crystal	space group	method	remark	result
hexagonal Na3Hg	P6_3/mmc	r²SCAN	-	net moment 0.00 μB/formula unit
Pb2ZnOsO6	I4/m	LDA	-	total spin moment 0.00 μB/formula unit
monoclinic Cu2CrInO4	C2/m	PBEsol+SOC	not the ground state	magnetic moment 0.00 μB/formula unit
orthorhombic nickel monoaluminide (NiAl)	Pnma	r²SCAN	-	magnetic moment 0.00 μB/formula unit
AcCoNi2	R-3m	PBEsol	-	net magnetic moment 1.7 μB per formula unit
orthorhombic InNiO3	Pnma	r²SCAN	doubtful: two programs disagree under PBEsol	net magnetic moment 1.0 μB/formula unit
RbLaO2	R-3m	r²SCANh	-	net moment 0.00 μB/formula unit
rhombohedral chromium germanium telluride (CrGeTe3)	R-3	r²SCAN+rVV10	-	net moment per formula unit 3.0 μB
tetragonal CaNd8S9F8	I4/mmm	r²SCAN	4f moments left out	magnetic moment 0.00 μB per formula unit
Li2ReI6	R32	r²SCAN+rVV10	-	magnetic moment 0.00 μB/formula unit
rhombohedral LiTi2Ni6O13	R-3	PBE+U	another spin order may be lower	magnetic moment per formula unit 7.00 μB
LuScFe2O6	P1	r²SCAN	-	net magnetic moment 0.00 μB per formula unit
trigonal V4IBr7	P3m1	rVV10	not the ground state	net magnetic moment per formula unit 12.0 μB
cubic Mg3Mn20P6	Fm-3m	PBE	another spin order may be lower	net moment 25.26 μB/formula unit
La3BiO6	P3m1	r²SCAN	-	total magnetic moment 0.00 μB/formula unit
orthorhombic Mn3Co2Si3	Cmcm	PBE	-	total spin moment 0.04 μB per formula unit
UPu2F8	C2/m	r²SCAN+U	-	magnetic moment per formula unit 14.00 μB
Li4Sr3P4	Immm	r²SCAN+rVV10	-	magnetic moment 0.00 μB per formula unit
rhombohedral GdBiS3	R3c	r²SCAN	the magnetic order is undecided	magnetic moment 0.00 μB/formula unit
GdFe2B2	I4/mmm	HSEsol	-	net moment 9.46 μB per formula unit
Ta4Ru2CoCu	Amm2	r²SCAN	another spin order may be lower	net moment per formula unit 2.23 μB
rhombohedral La2Th2C3	R-3m	r²SCAN	-	magnetic moment 0.00 μB per formula unit
orthorhombic Ta2WO8	Cmcm	r²SCAN+rVV10	-	magnetic moment per formula unit 0.00 μB
tetragonal calcium amide (Ca(NH2)2)	I4_1/amd	r²SCAN+rVV10	-	total spin moment per formula unit 0.00 μB